Computed values

## tau-MnAl (P4/mmm)
r2SCAN results
conventional cell volume: 27.78 Å³
number of formula units Z: 1

## ordered Si<sub>0.5</sub>Ge<sub>0.5</sub> (Cm, monoclinic)
PBEsol results
unit cell volume (24 atoms): 515.7 Å³

## LuPaIr<sub>2</sub> (P2<sub>1</sub>/c, monoclinic)
r2SCAN results
unit-cell volume: 326.7 Å³
number of atoms in the cell: 16

## KAg3Zn2Cl8 (P21/m)
r2SCAN results
volume of the unit cell (28 atoms): 734.7 Å³

## TiReS<sub>2</sub>Se<sub>2</sub> (P-6m2, hexagonal)
PBE+D3(BJ) results
volume of the unit cell (Z = 1): 115.0 Å³

## RbGeIBr<sub>2</sub> (Pmc2<sub>1</sub>, orthorhombic)
r2SCAN+rVV10 results
cell volume V (Z = 2): 355.6 Å³
volume per atom: 35.56 Å³

## BiTe<sub>3</sub> (R3m, rhombohedral)
PBE+D4 results
volume of the conventional unit cell (hexagonal axes): 388.1 Å³
number of atoms in the cell: 12

## TaSn<sub>3</sub>S<sub>5</sub>Se<sub>3</sub> (Pm, monoclinic)
rVV10 results
volume of the unit cell: 297.8 Å³
number of atoms in the cell: 12

## Li<sub>3</sub>Ge (Fm-3m, cubic)
MACE-MPA-0 (machine-learned potential) results
cell volume V (16 atoms): 241.7 Å³

## SnSi2 (P-3m1)
PBEsol results
volume of the conventional unit cell: 144.1 Å³
number of atoms in the cell: 6

## CaBiAsO<sub>6</sub> (P312, trigonal)
MACE-MPA-0 (machine-learned potential) results
unit-cell volume (Z = 1): 122.6 Å³

## NaLaZr<sub>2</sub>O<sub>6</sub> (Amm2, orthorhombic)
PBEsol results
cell volume V (20 atoms): 277.6 Å³

## Al3Ga5C2O8 (P1)
r2SCAN results
unit cell volume: 236.3 Å³
number of formula units Z: 1
volume per atom: 13.13 Å³

## KNaTa<sub>2</sub>O<sub>6</sub> (Pmm2, orthorhombic)
SevenNet-l3i5 (machine-learned potential) results
cell volume: 128.8 Å³
number of atoms in the cell: 10
volume per atom: 12.88 Å³

## HfWC<sub>2</sub> (P3m1, trigonal)
PBE results
cell volume V: 169.5 Å³
number of atoms in the cell: 12
volume per atom: 14.12 Å³

## hcp Y (P63/mmc)
PBE results
unit cell volume: 66.08 Å³
number of atoms in the cell: 2

## BaRuSi (Cmcm, orthorhombic)
r2SCAN+rVV10 results
unit-cell volume: 348.0 Å³
number of atoms in the cell: 12
volume per atom: 29.00 Å³

## MgAl<sub>2</sub>F<sub>8</sub> (C222, orthorhombic)
r2SCAN+rVV10 results
volume of the unit cell (Z = 2): 294.1 Å³

## GeSc<sub>2</sub>Se<sub>4</sub> (I-4m2, tetragonal)
PBEsol results
unit cell volume (14 atoms): 316.5 Å³

## Hf4Zr8C8S5 (Pm)
r2SCAN results
cell volume (Z = 2): 753.5 Å³
volume per atom: 15.07 Å³

## InGa<sub>2</sub>N<sub>3</sub> (Cm, monoclinic)
PBE results
cell volume V: 320.2 Å³
number of formula units Z: 4

## Zr7Mo (P4/mmm)
HSE06 results
unit cell volume: 174.8 Å³
number of atoms in the cell: 8
volume per atom: 21.85 Å³

## Cs<sub>2</sub>AgI (R-3m, rhombohedral)
HSE06 results
cell volume (hexagonal axes): 719.6 Å³
number of formula units Z: 3

## FeB-type TiSi
CHGNet 0.3.0 (machine-learned potential) results
volume of the conventional unit cell (Z = 4): 118.3 Å³

## LaRh2Si2P (I4/mmm)
MACE-MPA-0 (machine-learned potential) results
conventional cell volume (12 atoms): 232.7 Å³
volume per atom: 19.39 Å³

## anti-ThCr2Si2-type Gd<sub>2</sub>BiO<sub>2</sub>
CHGNet 0.3.0 (machine-learned potential) results
unit cell volume (10 atoms): 208.5 Å³

## BaAg<sub>2</sub>ZnGa (Imm2, orthorhombic)
r2SCAN results
cell volume (10 atoms): 233.8 Å³

## MoCu3Co2 (P-6m2)
EAM (force field) results
volume of the conventional unit cell (6 atoms): 76.03 Å³

## Zn<sub>2</sub>Al<sub>2</sub>S<sub>5</sub> (P2<sub>1</sub>, monoclinic)
r2SCAN results
unit cell volume: 374.2 Å³
number of atoms in the cell: 18

## Be<sub>2</sub>CuInTe<sub>4</sub> (I-42m, tetragonal)
LDA results
unit cell volume (Z = 2): 398.9 Å³
volume per atom: 24.93 Å³

## La<sub>2</sub>O (R-3m, rhombohedral)
r2SCAN results
unit cell volume (hexagonal axes, Z = 3): 235.8 Å³

## La3Zn (P4/mmm)
r2SCAN results
unit cell volume (4 atoms): 129.7 Å³